First-principles data

Calculations on valence-band holes in marcasite-type ruthenium ditelluride in Pnnm with HSE06 with spin–orbit coupling yield an absolute Seebeck coefficient S(T = 300 K) at doping level N = 1e+18 cm⁻³ of 419 uV/K, an absolute Seebeck coefficient S(T = 300 K) at doping level N = 1e+19 cm⁻³ of 227 uV/K, an absolute Seebeck coefficient S(T = 300 K) at doping level N = 1e+20 cm⁻³ of 78 uV/K and an absolute Seebeck coefficient S(T = 300 K) at doping level N = 1e+21 cm⁻³ of 26 uV/K.
Calculations on MgGa2SnAs4 in I-42m with r²SCAN+rVV10 and r²SCAN yield a second-order elastic constant C11 of 91.2 GPa, a second-order elastic constant C12 of 49.4 GPa, a second-order elastic constant C13 of 49.1 GPa, a second-order elastic constant C33 of 98.2 GPa, a second-order elastic constant C44 of 42.6 GPa and a second-order elastic constant C66 of 44.2 GPa.
Calculations on a tin substitutional on indium in HgIn4P4S in R3m (site 3a at 0 0 0.4) with DD-RSH-CAM yield a charge-state transition level (1+/0) referenced to the VBM of 1.24 eV and a charge-state transition level (1+/0) under the CBM of 0.00 eV.
Calculations on Zr2Fe2Al in Immm with HSE06 hybrid DFT (remark: without LO-TO splitting) yield a top zone-centre optical mode of 330 1/cm.
Calculations on K2Co3S4 in Fmmm with r2SCAN meta-GGA yield a theoretical energy gap of 1.2 eV.
With DD-RSH-CAM, we obtain for the sodium vacancy in Na2BeSiO4 in P2_1/c (site 4e at 0.26 0.68 0.14) (remark: further charges may be stable) a charge-state transition level (0/1−) referenced to the VBM of 2.76 eV and a charge-state transition level (0/1−) under the CBM of 6.52 eV.
With PET-OMat-S (machine-learned potential), we obtain for Zr4MoN5 in R-3m a volume of 12 Å³/atom.
Calculations on the (110) surface of ordered Mg0.5Zn0.5Se in I-42d (8.2 Å film) with r2SCAN meta-GGA yield a surface energy γ of 0.5 J/m^2.
Calculations on Gd2Mo3O12 in Pba2 with r2SCAN meta-GGA yield a hull distance of 9 meV/atom, a cohesive energy of 6.16 eV/atom and a calculated density of 4.53 g/cm³. Experiment gives Gd2Mo3O12 (phase not stated) a density of 4.58 g/cm³ (single crystal).
With HSE06 hybrid DFT, we obtain for a manganese substitutional on magnesium in ordered MgSe0.5S0.5 in P3m1 (site 1b at 1/3 2/3 0.48) a charge-state transition level (1+/0) referenced to the VBM of 0.17 eV and a charge-state transition level (1+/0) under the CBM of 3.69 eV.
With r²SCAN+rVV10, we obtain for LiUPuS4 in Imma an electric field gradient Vzz at Li of 0.02 ×10²¹ V/m².
With r²SCAN+U, we obtain for Mg2CoTa2O8 in C2/c a valence-band effective DOS at room temperature of 1.8e+20 per cm³, an energy separation to the next valence band of the same spin of 0.11 eV and an energy distance to the opposite-spin VBM of 0.34 eV.